{"compound": "SrRuPdAs2", "space_group": "I-4m2", "method": "r²SCAN", "net magnetic moment μ [μB per atom]": 0.02}
{"compound": "AuGaSe2", "space_group": "I-42d", "method": "SCAN", "atomic volume [Å^3/atom]": 24.3}
{"compound": "ordered SrSe0.75S0.25", "space_group": "R-3m", "system": "Sr vacancy (VSr), site 6c at 0 0 0.13", "method": "r2SCAN+rVV10 with HSE06 band edges", "charge-state transition level (-1/-2) referenced to the VBM [eV]": 0.91, "charge-state transition level (-1/-2) under the CBM [eV]": 2.18}
{"compound": "Mg4Hg3O7", "space_group": "I4/mmm", "method": "HSE", "calculated E_g [eV]": 0.00}
{"compound": "TiVH4", "space_group": "P4/mmm", "method": "r²SCAN", "ρλ figure of merit along the worst transport axis [×10⁻¹⁶ Ω m²]": 28.3, "transport spin polarization [%]": 25}
{"compound": "NaUBr4", "space_group": "C2/m", "method": "r2SCAN+rVV10", "area-normalized exfoliation energy [meV/Å²]": 9.8, "layer exfoliation energy (ΔE_exf) [meV per atom]": 53, "exfoliation energy from a more stable stacking [meV/Å²]": 10.3}
{"compound": "Eu3Bi2S4F4(001) slab", "space_group": "I4/mmm", "system": "terminated by BiS over S", "method": "r2SCAN+rVV10", "work function [eV]": 3.15}
{"compound": "Nb5W4", "space_group": "I4/mmm", "method": "r²SCAN", "V_zz at the W nucleus [×10²¹ V/m²]": 4.69, "η of the EFG at W": 0.81}